First-principles data

We ran DFT-LDA on AlGaTe3 (Cc) and found that its bulk modulus B_0 is 31 GPa. When an AlMg₂CuSe₄(0 0 1) slab (I-42m) (half a layer of Mg termination above 2 Se) is calculated with r²SCAN, the Δz of surface Mg (positive away from the slab center) is -2.13 angstrom. We ran r²SCAN+U on Bi3NiMn2O9 (C2/c) and found that its calculated band gap in the semiconducting spin channel is 1.90 eV. We ran r²SCAN on Ta₄N₅ (I4/m) and found that its elastic compliance sum S11 + S12 at 0 K is 1.52 1/TPa, its compliance coefficient S13 (0 K) is -0.30 1/TPa and its compliance coefficient S33 (0 K) is 1.48 1/TPa. We ran r²SCAN+rVV10 on Cu(111) [Fm-3m]/Mg₂SiO₄(100) [Pnma] and found that its closest atomic contact across the interface is 2.28 angstrom and its interface dipole potential is 1.62 eV. When EuAtBr (Pnma) is calculated with r²SCAN+rVV10, the E above hull is 0.0 meV atom⁻¹, the density ρ is 7.33 g/cm³ and the SOC-corrected formation energy is -1.899 eV per atom. We ran r²SCAN on InCuIrHf (F-43m) and found that its average Hf Bader charge is 1.69 e, its average Ir Bader charge is -1.81 e, its average Cu Bader charge is -0.30 e and its average In Bader charge is 0.42 e. We ran r²SCAN on Al₂PdCa (Cmcm) and found that its calcium electric field gradient (V_zz) is -2.77 ×10²¹ V/m², its Ca quadrupolar asymmetry parameter η_Q is 0.98, its magnitude of the Ca quadrupole coupling constant is 2.73 MHz, its highest pure quadrupole resonance frequency of calcium is 0.525 MHz, its palladium electric field gradient (V_zz) is 7.90 ×10²¹ V/m² and its Pd quadrupolar asymmetry parameter η_Q is 0.36. When Th2PtP2 (P63/mmc) is calculated with r²SCAN, the ω_p is 2.18 eV, the root-mean-square Fermi velocity is 4.47 ×10⁵ m/s, the interconnect figure of merit ρλ is 49.2 ×10⁻¹⁶ Ω m², the minimum unscreened plasma frequency is 1.87 eV, the ω_p,max is 2.31 eV and the resistivity × MFP along the best axis is 44.0 ×10⁻¹⁶ Ω m². When SnMn₂CuCl₈ (P2/m) is calculated with r²SCAN+U, the N(E_F) including spin-orbit coupling is 0.27 per eV per atom. When Ta10AlZn (C2/m) is calculated with r²SCAN, the calculated electronic band gap is 0.00 eV. When TaTlCsCl₆ (P3m1) is calculated with r²SCAN, the mean atomic volume is 29.2 Å3/atom. When Ir₃Ru₂NiSc₆ (C2/m) (+1% [010] uniaxial strain) is calculated with GGA-PBEsol, the N(E) within ~0.4 eV of E_F is 0.351 states/eV per atom, the energy relative to the unstrained structure is 1.099 meV atom⁻¹ and the longitudinal stress in uniaxial tension (+) or compression (−) is 2.067 GPa. We ran r²SCAN+rVV10 on PtSeS (P3m1) (at T = 300 K) and found that its cutoff frequency for 50% of the phonon heat transport in 100 nm grains is 84 cm⁻¹ and its cutoff frequency for 90% of the phonon heat transport in 100 nm grains is 134 cm⁻¹. When Sᵢ in MgS (R3m) is calculated with r²SCAN with HSE06 band edges, the zero-phonon energy for hole capture at a centre of charge -2 is 2.78 eV, the reorganization energy for hole capture by the q = -2 defect is 0.92 eV, the E_em (radiative h⁺ capture, initial charge -2) is 1.85 eV and the emission bandwidth at 300 K for hole capture by a center of charge -2 is 0.54 eV. We ran r²SCAN on Au₂ZnO₄ (I4₁/amd) and found that its vibrational contribution to the free energy at 50 K is 62 meV atom⁻¹, its vibrational contribution to the free energy at 100 K is 59 meV atom⁻¹, its vibrational contribution to the free energy at 200 K is 46 meV atom⁻¹, its vibrational contribution to the free energy at 298 K is 25 meV atom⁻¹, its vibrational contribution to the free energy at 600 K is -75 meV atom⁻¹ and its vibrational contribution to the free energy at 1000 K is -264 meV atom⁻¹. When GaMg₃ (P-6m2) is calculated with GGA-PBEsol, the mean atomic volume is 20.8 Å3/atom. When MgGaAlS4 (I-4) is calculated with r²SCAN, the occupation n_4s per Ga atom is 0.9, the centroid of the occupied Ga 4s PDOS (E_VBM = 0) is -7.10 eV, the occupation n_4p per Ga atom is 1.7, the occupation n_3p per Al atom is 1.6, the occupation n_3p per S atom is 4.9 and the centroid of the occupied S 3p PDOS (E_VBM = 0) is -1.78 eV. We ran HSE06 + spin-orbit coupling on BiGeTe₃ (P-31m) and found that its intrinsic Seebeck coefficient at 300 K with DOS scattering is -130 μV K⁻¹, its intrinsic Seebeck coefficient at 600 K with DOS scattering is -102 μV K⁻¹ and its intrinsic Seebeck coefficient at 900 K with DOS scattering is -83 μV K⁻¹. We ran r²SCAN on Ag₂TeO₄ (C2/m) (at T = 300 K) and found that its percentage ratio of third-order to harmonic forces under classical thermal sampling is 17, its percentage contribution of four-phonon processes to the scattering of heat-carrying phonons is 15 and its wave-like tunneling share of κ_L in percent is 5. As measured, Se0.5Te0.5 (alloy, P3121) has an optical gap of 0.75 eV (approximate, nominal composition, optical absorption). We ran r²SCAN+D4 on TeSe (P3₂21) and found that its calculated minimum vertical gap between the valence and conduction bands is 0.85 eV. We ran r²SCAN+rVV10 on Tl₂Ho₅InAs₈O₃₂ (Pmm2) and found that its bulk modulus B_0 is 147 GPa. We ran r²SCAN + spin-orbit coupling on electrons in TlPt2Se3 (P-3m1) (remark: The undoped crystal's own electrons and holes change the coefficient by 10 μV/K or more up to 10¹⁸ per cm³ at 600 K and up to 10¹⁹ at 900 K, and the second set's often at heavier doping and lower temperature too. Those values hang on the gap, and on giving electrons and holes the same relaxation time. r2SCAN usually makes a gap too narrow. HSE06 gives these bands a gap of 0.92 eV) and found that its 900 K Seebeck coefficient when doped to 1e+18 carriers per cubic centimeter is -43 μV K⁻¹, its 900 K Seebeck coefficient when doped to 1e+19 carriers per cubic centimeter is -374 μV K⁻¹, its 900 K Seebeck coefficient when doped to 1e+20 carriers per cubic centimeter is -321 μV K⁻¹ and its 900 K Seebeck coefficient when doped to 1e+21 carriers per cubic centimeter is -137 μV K⁻¹. We ran r²SCAN+rVV10 on YbCsSe₂ (P6₃/mmc) and found that its K/μ is 1.89, its longitudinal acoustic velocity is 3.23 km s⁻¹, its sound velocity v_T (shear mode) is 1.80 km s⁻¹, its average sound velocity is 2.00 km s⁻¹, its Θ_D is 189 K and its κ_min is 0.38 W m-1 K-1. When Sn₃Pd₄Ba₂Ge (P-4m2) is calculated with r²SCAN, the volume-normalized absorption cross section of a small nanosphere in water (400–700 nm) is 35 μm²/μm³ and the volume-normalized absorption cross section of a small nanosphere in water (700–1350 nm) is 4.8 μm²/μm³. We ran r²SCAN on RhCoBaAs₂ (I-4m2) and found that its occupation n_5p per Ba atom is 6.0, its Ba 5p-band center vs. E_F (occupied states) is -14.07 eV, its occupation n_3d per Co atom is 7.9, its Co 3d-band center vs. E_F (occupied states) is -2.24 eV, its occupation n_4d per Rh atom is 8.4 and its Rh 4d-band center vs. E_F (occupied states) is -3.14 eV. When free holes in NaAsF₆ (Fm-3m) is calculated with HSE06 + spin-orbit coupling (remark: The holes are so heavy that they may hop rather than move in bands, which the calculation assumes), the 600 K Seebeck coefficient when doped to 1e+18 carriers per cubic centimeter is 893 μV K⁻¹, the 600 K Seebeck coefficient when doped to 1e+19 carriers per cubic centimeter is 695 μV K⁻¹, the 600 K Seebeck coefficient when doped to 1e+20 carriers per cubic centimeter is 496 μV K⁻¹ and the 600 K Seebeck coefficient when doped to 1e+21 carriers per cubic centimeter is 297 μV K⁻¹. When amorphous germanium-tellurium-selenium (35 at.% Ge, 35 at.% Te and 30 at.% Se) is calculated with r²SCAN (remark: a learned potential made the glass), the static dielectric constant is 17.375. When ThB₆ (Pm-3m) is calculated with r²SCAN, the N(E_F) is 0.20 per eV per atom. We ran r²SCAN+rVV10 on MgAsS₃ (C2/m) (at T = 300 K) and found that its median velocity of phonons carrying heat along the best-conducting direction is 2.6 km s⁻¹ and its median heat-carrier lifetime in the most thermally conductive direction is 16 ps. When YIr2B2 (Fddd) is calculated with r²SCAN, the avg. Im ε_inter for λ from 800 to 2500 nm is 18. We ran r²SCAN on quartz-type BPO4 (P3121) and found that its largest linear electro-optic coefficient is 0.47 pm/V, its (n³r)_max is 2.07 pm/V and its maximum n³r/ε with ε along the applied field is 0.38 pm/V.